tetragonal Ni3Pt4Ga in I4/mmm, tetragonal; DFT-LDA; theoretical density 16.58 g/cc; energy above the convex hull of competing phases 4 meV/atom; density of states at the Fermi level 1.31 per eV per atom
cubic K4LiNp3O12 in Im-3m, cubic; r²SCAN; minimum Np–O interatomic distance 1.88 Å; minimum Li–O interatomic distance 2.37 Å; minimum K–O interatomic distance 3.01 Å
Tl4InBr3I2 in C2/m; r²SCAN; lowest zone-centre optic mode frequency (negative when imaginary) 18.48 cm-1; ε_∞ (isotropic average) 4.996; directionally averaged long-wavelength refractive index 2.235
hexagonal Ag6AuBi in P-6m2, hexagonal; r²SCAN; lightness in the CIE L*a*b* color space 86; color coordinate a* 6; CIE 1976 b* coordinate 0.00; C*_ab 6
monoclinic Pb3SnSe4 in C2/m, monoclinic; HSE; volume 29 Å3/atom